Simulation summary

When HInO5PRb (No. 96) is calculated with DFT-r2SCAN, the valence-band separation E_v1 − E_v2 is 0.00 eV.
When FeIrO4 (Cmmm) is calculated with DFT-r2SCAN, the max. atomic moment is 3.72 Bohr magnetons, the net magnetization is 0.58 T, the absolute spin polarisation at the Fermi level is 29 % and the FM stabilisation energy against the most favourable competing order is 5 meV per magnetic atom.
When ordered Ba0.5Ca0.5SeO4 (No. 148) is calculated with DFT-r2SCAN, the principal component of the electric field gradient at the barium site is -0.99 ×10²¹ V/m², the EFG asymmetry parameter η at the Ba site is 0.00, the abs(C_Q) for Ba is 5.64 MHz, the position of the highest-frequency peak in the barium NQR spectrum is 2.82 MHz, the principal component of the electric field gradient at the calcium site is -0.84 ×10²¹ V/m² and the EFG asymmetry parameter η at the Ca site is 0.00.
When amorphous As39Ge30Te31 is calculated with r2SCAN+rVV10 (remark: a learned potential made the glass), the mass density (ρ) is 5.194 g/cm^3, the E-modulus is 28.990 GPa, the average coordination number Z is 3.013, the bond length (mean) is 2.563 Å and the formation energy relative to the pure elements is 0.084 eV/atom.
When the (100) surface of Mg2Se6Zn (No. 14) is calculated with r2SCAN+rVV10, the specific surface energy is 0.5 J m-2.
When CCa2Lu2Sb2 (No. 139) is calculated with DFT-HSE06, the calculated SOC-corrected band gap is 0.00 eV.
When Br4KPd4Se2 (No. 111) is calculated with DFT-r2SCAN, the G is 6 GPa and the E-modulus is 17 GPa.
We ran DFT-r2SCAN on NiP4Si3 (No. 121) and found that its minimum nickel–phosphorus bond distance d_min is 2.15 Å and its minimum silicon–phosphorus bond distance d_min is 2.26 Å.
We ran DFT-r2SCAN on GeNSc3 (No. 221) and found that its volume is 16 Å^3/atom.
When Yb at the Mg position in MgO3Si ilmenite is calculated with r2SCAN with HSE06 band edges, the full width at half maximum of the emission band at room temperature for hole capture at charge 0 is 0.73 eV.
When the HfO2(110) [Pca2_1]/YFeO3(100) [Pnma] interface is calculated with r2SCAN+rVV10 with HSE06 band edges, the valence band step from YFeO3 to HfO2 is -0.40 eV and the conduction band step from YFeO3 to HfO2 is 2.01 eV.
When Mg6MnS8 (Fm-3m) is calculated with r2SCAN shifted to the HSE06 gap, the optical absorption coefficient for vertical transitions at a wavelength of 589 nm is 15 per μm and the theoretical maximum power conversion efficiency of a 0.5 μm thick solar cell from direct absorption is 19.6 %.
When F4K2MnO3P (No. 14) is calculated with r2SCAN+U, the number of 3p electrons per potassium atom in filled states is 6.0, the centroid of the occupied K 3p PDOS (E_VBM = 0) is -11.62 eV, the number of 3d electrons per manganese atom in filled states is 4.8, the centroid of the occupied Mn 3d PDOS (E_VBM = 0) is -3.52 eV, the number of 3p electrons per phosphorus atom in filled states is 1.1 and the centroid of the occupied P 3p PDOS (E_VBM = 0) is -5.65 eV.
When amorphous Zn58Ge22In14Sn6 oxide is calculated with r2SCAN+rVV10 (remark: a learned potential made the glass), the harmonic specific heat at 100 K is 0.214 J/g·K, the harmonic specific heat at 150 K is 0.304 J/g·K, the harmonic specific heat at 200 K is 0.372 J/g·K, the harmonic specific heat at 250 K is 0.422 J/g·K, the harmonic specific heat at room temperature is 0.459 J/g·K and the harmonic specific heat at 400 K is 0.507 J/g·K.
When Im-3m Nb(111) on C2/c Y2SiO5(11-1), fit 2 is calculated with r2SCAN+rVV10, the shortest nearest-neighbour distance across the interface is 2.06 Å and the interface dipole Δ is 1.73 eV.
When BiCHf2 (No. 194) is calculated with DFT-r2SCAN, the incompressibility is 136 GPa.